Crystal & Symmetry & Functional & Remark & Result \\
\hline
Pd5CuBe3 & I4mm & r2SCAN meta-GGA & - & cell volume V (18 atoms) 216.0 Å³ \\
Al2BP3 & P3m1 & PBEsol+D3 & - & cell volume V (Z = 1) 104.4 Å³; volume per atom 17.40 Å³ \\
CsBeNpTe3 & P21/m & r²SCAN+rVV10 & - & cell volume V (Z = 2) 445.7 Å³ \\
CrCo & P4/mmm & MEAM (force field) & doubtful: it relaxed to a cell whose proportions differ from the given one's by over 8% & cell volume V (2 atoms) 22.59 Å³; volume per atom 11.29 Å³ \\
ordered Na2Mg0.5Zn0.5Cl2Br2 & Immm & HSE06 hybrid DFT & - & cell volume V 727.5 Å³; number of atoms in the cell 28 \\
ReP4 & P-1 & r2SCAN meta-GGA & - & cell volume V (Z = 2) 160.3 Å³ \\
MoPAs & Cmc21 & DFT (PBEsol) & - & cell volume V (12 atoms) 185.3 Å³ \\
Cu2ZnGeO4 & P2/c & HSE06+D3 & - & cell volume V (16 atoms) 173.3 Å³; volume per atom 10.83 Å³ \\
rock-salt SnAs & - & PET-OMAD-S (machine-learned potential) & - & cell volume V 186.2 Å³; number of atoms in the cell 8 \\
RbLaHf2O6 & I-42m & r2SCAN meta-GGA & - & cell volume V 277.2 Å³; number of formula units Z 2; volume per atom 13.86 Å³ \\
cubic perovskite SrTiO3 & - & vdW-DF-cx & - & cell volume V 59.71 Å³; number of atoms in the cell 5 \\
perovskite BaZrS3 & Pnma & DFT (PBEsol) & - & cell volume V 488.9 Å³; number of formula units Z 4 \\